First-principles data

Within DFT (r2SCAN), Mo3VTa4 (Pmmm) is found to have an average Ta Bader charge of 0.40 e, an average V Bader charge of 0.38 e and an average Mo Bader charge of -0.66 e.
Within DFT (r2SCAN), SnAgGd3S7 (P6_3) is found to have an average Ag Bader charge of 0.28 e, an average Gd Bader charge of 1.97 e, an average Sn Bader charge of 1.62 e and an average S Bader charge of -1.11 e.
Within DFT (r2SCAN), HfGe (Fm-3m) is found to have an average Hf Bader charge of 1.62 e and an average Ge Bader charge of -1.62 e.
BiRb4H (Cmcm) was studied in r2SCAN+rVV10, where its average Rb Bader charge equals 0.69 e, its average Bi Bader charge equals -1.99 e and its average H Bader charge equals -0.77 e.
Y2Rh5GaB2 (P4/mbm) was studied in DFT (r2SCAN), where its average Y Bader charge equals 1.69 e, its average Rh Bader charge equals -0.66 e, its average Ga Bader charge equals 0.30 e and its average B Bader charge equals -0.19 e.
Within DFT (r2SCAN), CuNi3Ca2 (R-3m) is found to have an average Ca Bader charge of 1.25 e, an average Ni Bader charge of -0.66 e and an average Cu Bader charge of -0.53 e.
Cd2MgS3 (Cmc2_1) was studied in DFT (r2SCAN), where its average Mg Bader charge equals 1.68 e, its average Cd Bader charge equals 0.95 e and its average S Bader charge equals -1.19 e.
Within r2SCAN+U, CaLaAgFeO6 (Pc) is found to have an average Ag Bader charge of 1.16 e, an average Ca Bader charge of 1.61 e, an average La Bader charge of 2.20 e, an average Fe Bader charge of 1.90 e and an average O Bader charge of -1.14 e.
Within r2SCAN+rVV10, C18H20MnN4O8 (P-1) is found to have an average N Bader charge of -1.43 e, an average H Bader charge of 0.21 e, an average Mn Bader charge of 1.61 e, an average C Bader charge of 0.56 e and an average O Bader charge of -1.27 e.
Within DFT (r2SCAN), Rh2BaB2N (I4/mmm) is found to have an average Ba Bader charge of 1.33 e, an average Rh Bader charge of -0.38 e, an average B Bader charge of 0.81 e and an average N Bader charge of -2.19 e.
AlPd4Sb (Pnma) was studied in DFT (r2SCAN), where its average Pd Bader charge equals -0.60 e, its average Al Bader charge equals 1.91 e and its average Sb Bader charge equals 0.51 e.
Pb3K2Br8 (C2/m) was studied in r2SCAN+rVV10, where its average K Bader charge equals 0.86 e, its average Pb Bader charge equals 1.20 e and its average Br Bader charge equals -0.66 e.
Within DFT (r2SCAN), Cu2IrNi6 (C2/m) is found to have an average Ni Bader charge of 0.06 e, an average Ir Bader charge of -0.42 e and an average Cu Bader charge of 0.04 e.
Co2Ta3Ti (Fmm2) was studied in DFT (r2SCAN), where its average Ti Bader charge equals 1.26 e, its average Ta Bader charge equals 0.49 e and its average Co Bader charge equals -1.36 e.
CuK3Te2 (R-3c) was studied in r2SCAN+rVV10, where its average K Bader charge equals 0.79 e, its average Cu Bader charge equals -0.05 e and its average Te Bader charge equals -1.16 e.
Within DFT (r2SCAN), AgAlO2 (P63/mmc) is found to have an average Ag Bader charge of 0.52 e, an average Al Bader charge of 2.58 e and an average O Bader charge of -1.55 e.
Within DFT (r2SCAN), HfScPTe (R3m) is found to have an average Sc Bader charge of 1.53 e, an average Hf Bader charge of 1.71 e, an average P Bader charge of -2.02 e and an average Te Bader charge of -1.22 e.
SnAlTi6 (P-6m2) was studied in DFT (r2SCAN), where its average Ti Bader charge equals 0.51 e, its average Al Bader charge equals -1.19 e and its average Sn Bader charge equals -1.87 e.
Y4SrS5 (C2/m) was studied in DFT (r2SCAN), where its average Sr Bader charge equals 1.41 e, its average Y Bader charge equals 1.75 e and its average S Bader charge equals -1.68 e.
Within DFT (r2SCAN), Nb5Ta5Ti2 (C2/m) is found to have an average Ti Bader charge of 0.92 e, an average Ta Bader charge of -0.29 e and an average Nb Bader charge of -0.08 e.
LaNiC (P42/mmc) was studied in DFT (r2SCAN), where its average La Bader charge equals 1.61 e, its average Ni Bader charge equals -0.14 e and its average C Bader charge equals -1.47 e.
Within r2SCAN+U, SnNiTeO6 (P-31c) is found to have an average Ni Bader charge of 1.36 e, an average Sn Bader charge of 2.65 e, an average Te Bader charge of 3.47 e and an average O Bader charge of -1.25 e.
Bi5Ba4As2 (P2/m) was studied in r2SCAN+rVV10, where its average Ba Bader charge equals 1.27 e, its average Bi Bader charge equals -0.65 e and its average As Bader charge equals -0.92 e.
Within r2SCAN+U+rVV10, Mn3Li2I8 (R-3m) is found to have an average Li Bader charge of 0.92 e, an average Mn Bader charge of 1.22 e and an average I Bader charge of -0.69 e.